Simulation summary

When Nb2MnRh3 in Cmmm is calculated with r2SCAN + spin-orbit coupling, the magnetic hardness parameter is 1.66, the bound on the energy product is 14 kJ/m³ and the spin magnetisation is 0.27 T. We ran r2SCAN + spin-orbit coupling on Fe3Rh2 in C2/m and found that its magnetic hardness parameter is 0.24 and its spin magnetisation is 1.97 T. In the lab, Fe0.6Rh0.4 (alloy) shows a saturation moment per atom of 2.26 μB (0 K). When Fe2CoRh in P4/mmm, no. 123 is calculated with r2SCAN + spin-orbit coupling, the magnetic hardness parameter is 0.15, the bound on the energy product is 158 kJ/m³ and the spin magnetisation is 2.16 T.